Computed values

Q: What does MS-PBEl give for BaSrAg2P2 [P-3m1]?
A: The E_f is -0.8 eV per atom.

Q: What does r2SCAN+U give for RbFeP2O7 [P21/c]?
A: The m_h* at 7° from [101] is 4.7 m_e, the b-axis hole mass m_h,b is 8.3 m_e and the m_h* at 13° from [10−1] is 9.8 m_e.

Task: estimate the r2SCAN+rVV10 result for the monoclinic tungsten trioxide-type WO3(−101)/Ir(001) interface (remark: this method failed a lab check: a work of adhesion's change between two substrates).
Answer: work of interfacial separation per unit area 0.820 J m⁻², adhesion work (no more than twice the surface energy of the metal) 0.819 J m⁻² and equilibrium contact angle 140 degrees

Q: What does r2SCAN+U give for cubic spinel CdCr2O4?
A: The K/μ is 3.11, the longitudinal sound velocity is 6.76 km/s, the v_t is 3.21 km/s, the average sound velocity is 3.61 km/s, the Debye temperature is 476 K and the theoretical minimum κ_L is 1.4 W m-1 K-1.

Task: estimate the r²SCAN result for trigonal Sr2RuZn6 [No. 164].
Answer: magnitude of C_Q(Ru) 6.35 MHz, maximum ruthenium nuclear quadrupole resonance (NQR) frequency 1.91 MHz, EFG tensor eigenvalue V_zz for Zn -4.70 ×10²¹ V/m², η of the EFG at Zn 0.12, magnitude of C_Q(Zn) 13.9 MHz and maximum zinc nuclear quadrupole resonance (NQR) frequency 4.15 MHz

Q: What does r²SCAN give for tetragonal Li2PaUN4 [No. 119]?
A: The U 5f electron count per atom (filled states) is 2.6, the U 5f-band center vs. VBM (occupied states) is -1.89 eV, the N 2p electron count per atom (filled states) is 3.9 and the N 2p-band center vs. VBM (occupied states) is -3.40 eV.

Task: estimate the r²SCAN result for tetragonal Nb3Mo4 [No. 139].
Answer: R(450 nm) 59 %, R(550 nm) 58 %, R(633 nm) 61 % and R(650 nm) 61 %

Q: What does HSE give for orthorhombic Co2NiSi2 [No. 51]?
A: The calculated bandgap is 0.0 eV.

Q: What does r2SCAN+D3(BJ) give for the Sb_Te defect in cubic ordered Mg0.25Cd0.75Te [No. 215] (1 in 16) (remark: doubtful)?
A: The net spin magnetization integrated over the cell is 1 μB and the maximum spin magnetic moment on a single atom is 0.187 μB.

Q: What does PBEsol+SOC give for Gd2Co2Si3Ge3 [C2]?
A: The net magnetic moment μ is 1.4 Bohr magnetons per atom.

Task: estimate the r²SCAN result for tetragonal Al2CO [No. 122].
Answer: ε_inf 5.07, lattice contribution to the static dielectric constant 5.67, RI 2.25, optical birefringence 0.039, reflectance in the transparent region below the gap 0.148 and clamped-ion polarisability 6.14 Å³ per formula unit
As measured, Al2CO (hexagonal, P63mc) has a refractive index of 2.11 (at 589 nm, in the basal plane).

Q: What does r²SCAN give for hexagonal Ho5Ge3C [No. 193]?
A: The maximum ρλ over the transport axes is 66.5 ×10⁻¹⁶ Ω m².

Q: What does rev-vdW-DF2 give for tetragonal Ta2CO [No. 123] (remark: without LO-TO splitting)?
A: The top zone-centre optical mode is 524 cm^-1.

Task: estimate the r²SCAN result for tetragonal SrNiIn6 [No. 123].
Answer: imaginary dielectric function ε_2 (interband only) at 0.5 eV 66, imaginary dielectric function ε_2 (interband only) at 0.75 eV 37, imaginary dielectric function ε_2 (interband only) at 1 eV 26, imaginary dielectric function ε_2 (interband only) at 1.25 eV 23, imaginary dielectric function ε_2 (interband only) at 1.5 eV 23 and imaginary dielectric function ε_2 (interband only) at 2 eV 28

Q: What does r²SCAN give for rhombohedral K4PbF6 [No. 167]?
A: The K/μ is 3.37, the longitudinal sound velocity is 3.11 km/s, the v_t is 1.43 km/s, the average sound velocity is 1.61 km/s, the Debye temperature is 179 K and the theoretical minimum κ_L is 0.46 W m-1 K-1.

Task: estimate the r²SCAN result for Ti4GeSb7 [Pm].
Answer: maximum ρλ over the transport axes 154 ×10⁻¹⁶ Ω m²

Q: What does r2SCAN+rVV10 give for rhombohedral CrGeSe3 [No. 148] (at 600 K)?
A: The phonon thermal conductivity in the a direction inside one 100 nm grain is 5.4 W m-1 K-1, the single-grain lattice thermal conductivity κ_l (b axis, 100 nm grain) is 5.4 W m-1 K-1 and the intragrain lattice thermal conductivity along c for a grain size of 100 nm is 0.57 W m-1 K-1.

Task: estimate the r²SCAN result for hexagonal Pb3Si3N8 [No. 174] (on the lattice of Ge3Si3N8).
Answer: C11 368.6 GPa, C12 211.4 GPa, C13 143.1 GPa, C33 484.1 GPa and C44 -7.47 GPa

Q: What does r2SCAN+rVV10 give for BaSrPtGe [R3m]?
A: The Drude plasma energy ħΩ_p is 2.44 eV, the root mean square (RMS) electron velocity on the Fermi surface is 4.34 ×10⁵ m/s, the ρ_0λ product is 43.8 ×10⁻¹⁶ Ω m², the smallest principal plasma frequency is 0.61 eV, the maximum plasma frequency is 2.96 eV and the product of bulk resistivity and mean free path (ρ_0λ) along the optimal axis is 30.8 ×10⁻¹⁶ Ω m².

Task: estimate the r²SCAN result for the (01-12) rhombohedral EuBN2 surface [No. 167] (outermost layer Eu, subsurface N).
Answer: workfunction 3.1 eV

Task: estimate the r²SCAN result for tetragonal Mn2Pd8As [No. 123].
Answer: cell volume per atom 15 Å³/atom

Q: What does r2SCAN + spin-orbit coupling give for electrons in Ga3AlP4 [I-42m]?
A: The maximum PF/τ at 600 K with a Seebeck coefficient of at least 100 μV/K in magnitude is 42 ×10¹⁰ W/(m K² s).

Task: estimate the HSE06 + spin-orbit coupling result for full-Heusler Ru2VGa.
Answer: Seebeck coefficient at zero doping and T = 300 K -31 μV K⁻¹, Seebeck coefficient at zero doping and T = 600 K -7 μV K⁻¹ and Seebeck coefficient at zero doping and T = 900 K 15 μV K⁻¹

Task: estimate the r2SCAN+U result for rhombohedral BiFe2InO6 [No. 146] (at 600 K).
Answer: phononic part of the thermal conductivity 2.4 W m-1 K-1, κ_L (isotopically pure) 2.4 W m-1 K-1, phonon thermal conductivity for a grain size of 100 nm 1.9 W m-1 K-1, thermal diffusivity of the lattice 0.74 mm²/s, ρc_v 3.29 MJ/(m³ K) and heat-capacity-weighted anharmonic linewidth (% of frequency) 7.4

Q: What does PET-MAD-S 1.6 (machine-learned potential) give for a neutral Xe interstitial in SrPtTeO6 [P312] (27-atom cell, from the pure elements)?
A: The E_form is 5.7 eV.

Q: What does r²SCAN give for YIrSbO [P4/nmm]?
A: The Drude plasma energy ħΩ_p is 3.27 eV, the root mean square (RMS) electron velocity on the Fermi surface is 4.92 ×10⁵ m/s, the ρ_0λ product is 23.7 ×10⁻¹⁶ Ω m², the smallest principal plasma frequency is 0.98 eV, the maximum plasma frequency is 3.94 eV and the product of bulk resistivity and mean free path (ρ_0λ) along the optimal axis is 16.4 ×10⁻¹⁶ Ω m².

Task: estimate the r2SCAN+rVV10 result for tetragonal La4BiAs3 [No. 139].
Answer: net magnetic moment μ 0.0 Bohr magnetons per atom

Q: What does AFQMC on cohesion (with the RPA's size correction) give for TlI-type SnS?
A: The atomisation energy per atom calculated with AFQMC is 3.738 eV per atom and the fraction of the cohesive energy due to electron correlation is 56 %.
Measurements on SnS (Pnma) find a cohesive energy of 682 kJ/mol (heats of formation).

Task: estimate the r2SCAN + spin-orbit coupling result for mobile electrons in tetragonal ordered In0.5Al0.5Sb [No. 122] (remark: The undoped crystal's own electrons and holes change the coefficient by 10 μV/K or more up to 10¹⁸ per cm³ at 900 K, and the second set's often at heavier doping and lower temperature too. Those values hang on the gap, and on giving electrons and holes the same relaxation time. r2SCAN usually makes a gap too narrow. HSE06 gives these bands a gap of 1.15 eV).
Answer: Seebeck coefficient α for a doping density of 1e+18/cm³ at 900 K -591 μV K⁻¹, Seebeck coefficient α for a doping density of 1e+19/cm³ at 900 K -409 μV K⁻¹, Seebeck coefficient α for a doping density of 1e+20/cm³ at 900 K -232 μV K⁻¹ and Seebeck coefficient α for a doping density of 1e+21/cm³ at 900 K -106 μV K⁻¹

Q: What does r²SCAN give for monoclinic Sc4Co2In5 [No. 10]?
A: The EFG tensor eigenvalue V_zz for Co is -3.45 ×10²¹ V/m², the η of the EFG at Co is 0.41, the magnitude of C_Q(Co) is 35.0 MHz and the maximum cobalt nuclear quadrupole resonance (NQR) frequency is 7.38 MHz.

Q: What does r²SCAN give for tetragonal MoIr [No. 123]?
A: The PDOS(E_F) of molybdenum 4d orbitals per eV per atom of Mo is 0.50 and the PDOS(E_F) of iridium 5d orbitals per eV per atom of Ir is 0.30.

Task: estimate the r²SCAN result for orthorhombic CsNpSbO6 [No. 74].
Answer: energy above the hull (EAH) 0.0 meV per atom, cohesive energy per atom 5.11 eV per atom, density 6.36 g cm⁻³ and formation energy E_f calculated with spin–orbit coupling (SOC) -2.399 eV per atom